DFT results

With r2SCAN+rVV10, we obtain for a calcium dialuminate (100)/Si3Ge(210) [diamond structure (310)] junction a work of separation of 1.44 J m⁻², a minimum distance across the interface d_min of 1.68 Å and an interface dipole Δ of -1.67 eV.

Calculations on a sodium bromide (100)/cadmium diphosphide (100) junction with r2SCAN+rVV10 yield a work of separation of 0.288 J m⁻², a minimum distance across the interface d_min of 2.90 Å and an interface dipole Δ of -0.655 eV.

With r2SCAN+rVV10, we obtain for R-3m Ba3Nb2O8(0001) on P63mc AlN(10-10) a work of separation of 1.79 J m⁻², a minimum distance across the interface d_min of 1.93 Å and an interface dipole Δ of -5.08 eV.

With r2SCAN+rVV10, we obtain for a barium hexafluorosilicate (11-20)/magnesium antimonide (0001) junction a work of separation of 0.53 J m⁻², a minimum distance across the interface d_min of 2.01 Å and an interface dipole Δ of -0.29 eV.

With r2SCAN+rVV10, we obtain for a tetragonal germanium dioxide (100)/monoclinic alumina(100) junction a work of separation of 0.626 J m⁻², a minimum distance across the interface d_min of 1.89 Å and an interface dipole Δ of 0.827 eV.

With r2SCAN+rVV10, we obtain for a SrSn(010)/sodium sulfide (111) junction (remark: this method failed a lab check: work of separation) a work of separation of 0.38 J m⁻².

Calculations on a zinc silicon arsenide (110)/magnesium silicide (110) junction with r2SCAN+rVV10 yield a work of separation of 1.28 J m⁻², a minimum distance across the interface d_min of 2.43 Å and an interface dipole Δ of 0.73 eV.

Calculations on a sodium sulfide (111)/gallium phosphide (111)B junction with r2SCAN+rVV10 yield a work of separation of 0.93 J m⁻², a minimum distance across the interface d_min of 2.21 Å and an interface dipole Δ of -1.93 eV.

Calculations on a tetragonal barium titanate (110)/AlGa3N4(010) [wurtzite (11-20)] junction with r2SCAN+rVV10 yield a work of separation of 1.56 J m⁻², a minimum distance across the interface d_min of 1.80 Å and an interface dipole Δ of -1.58 eV.

With r2SCAN+rVV10, we obtain for Pnnm FeSe2(101) on I-4 ZnGa2Te4(001), fit 3 a work of separation of 0.856 J m⁻², a minimum distance across the interface d_min of 2.53 Å and an interface dipole Δ of 0.265 eV.

With r2SCAN+rVV10, we obtain for niobium(110) on Sr-terminated strontium zirconate (101) (remark: this method failed a lab check: a work of adhesion's change between two substrates) a work of separation of 1.27 J m⁻², a work of adhesion W_ad (at most 2γ_metal) of 1.27 J m⁻² and a wetting angle θ of 119 degrees.

With r2SCAN+rVV10, we obtain for a SrHg(110)/hexagonal gallium nitride (11-20) junction (remark: this method failed a lab check: work of separation) a work of separation of 1.33 J m⁻².

Calculations on a cubic cadmium selenide (110)/lutetium oxide (110) junction with r2SCAN+rVV10 yield a work of separation of 0.71 J m⁻², a minimum distance across the interface d_min of 2.21 Å and an interface dipole Δ of 1.80 eV.

With r2SCAN+rVV10, we obtain for Fm-3m TiN(100) on R-3m Ge4As2Te7(0001) (remark: this method failed a lab check: work of separation) a work of separation of 0.690 J m⁻².

With r2SCAN+rVV10, we obtain for P63/mmc NiAs(10-10) on R-3m Sr2NBr(10-14) (remark: this method failed a lab check: work of separation) a work of separation of 0.93 J m⁻².

With r2SCAN+rVV10, we obtain for R-3m Bi2Te2S(0001) on R-3m Sb2Te2Se(0001) a work of separation of 0.315 J m⁻², a minimum distance across the interface d_min of 3.97 Å and an interface dipole Δ of 0.0308 eV.

With r2SCAN+rVV10, we obtain for a dysprosium oxide (110)/magnesium scandium sulfide (110) junction a work of separation of 1.25 J m⁻², a minimum distance across the interface d_min of 1.89 Å and an interface dipole Δ of -1.33 eV.

Calculations on a nickel(111)/titanium nitride (100) junction with r2SCAN+rVV10 yield a work of separation of 2.56 J m⁻², a minimum distance across the interface d_min of 2.00 Å and a Φ(Ni) − Φ(TiN) of 2.05 eV.

Calculations on a tungsten diphosphide (111)/AlInP2(100) [zincblende (110)] junction with r2SCAN+rVV10 (remark: this method failed a lab check: work of separation) yield a work of separation of 1.47 J m⁻².

Calculations on a zirconium disulfide (0001)/strontium disulfide (100) junction with r2SCAN+rVV10 yield a work of separation of 0.466 J m⁻², a minimum distance across the interface d_min of 2.84 Å and an interface dipole Δ of 0.651 eV.

With r2SCAN+rVV10, we obtain for an indium fluoride (10-14)/copper gallium sulfide (110) junction, lattice match 2 a work of separation of 1.03 J m⁻², a minimum distance across the interface d_min of 1.86 Å and an interface dipole Δ of 1.45 eV.

With r2SCAN+rVV10, we obtain for a titanium nitride (100)/titanium(10-10) junction a work of separation of 3.73 J m⁻², a minimum distance across the interface d_min of 2.01 Å and a Φ(TiN) − Φ(Ti) of -1.07 eV.

With r2SCAN+rVV10, we obtain for a monoclinic alumina(100)/manganese dioxide (100) junction a work of separation of 1.10 J m⁻², a minimum distance across the interface d_min of 1.80 Å and an interface dipole Δ of -1.03 eV.

Calculations on an antimony trisulfide (100)/lanthanum chromite (100) junction with r2SCAN+rVV10 yield a work of separation of 0.76 J m⁻², a minimum distance across the interface d_min of 2.14 Å and an interface dipole Δ of 0.14 eV.

With r2SCAN+rVV10, we obtain for a hafnium nitride (100)/tin(IV) fluoride (001) junction (remark: this method failed a lab check: work of separation) a work of separation of 2.72 J m⁻².

With r2SCAN+rVV10, we obtain for a 6H silicon carbide (0001)B/tetragonal hafnium oxide (101) junction a work of separation of 2.25 J m⁻², a minimum distance across the interface d_min of 1.47 Å and an interface dipole Δ of 0.93 eV.

Calculations on a TaNi2(001)/SrGa4(112) junction with r2SCAN+rVV10 yield a work of separation of 3.07 J m⁻², a minimum distance across the interface d_min of 2.36 Å and a Φ(TaNi2) − Φ(SrGa4) of 1.38 eV.

Calculations on a fcc cobalt(111)/BaAgSb(0001) junction with r2SCAN+rVV10 (remark: this method failed a lab check: work of separation) yield a work of separation of 0.883 J m⁻².

With r2SCAN+rVV10, we obtain for chromium(110) on tantalum hemicarbide (0001) a work of separation of 5.35 J m⁻², a work of adhesion W_ad (at most 2γ_metal) of 5.35 J m⁻² and an equilibrium interface separation d_eq of 2.31 Å.

Calculations on Pnnm CuSe2(010) on I4/m Ti4O5(101) with r2SCAN+rVV10 yield a work of separation of 3.68 J m⁻², a minimum distance across the interface d_min of 2.39 Å and a Φ(CuSe2) − Φ(Ti4O5) of 1.79 eV.

Calculations on a tin(110)/HfRu(100) junction, lattice match 3 with r2SCAN+rVV10 yield a work of separation of 3.92 J m⁻², a minimum distance across the interface d_min of 2.76 Å and a Φ(Sn) − Φ(HfRu) of 0.471 eV.

With r2SCAN+rVV10, we obtain for P-6m2 TaN(10-11) on Cc Cu2GeSe3(010) (remark: this method failed a lab check: work of separation) a work of separation of 3.10 J m⁻².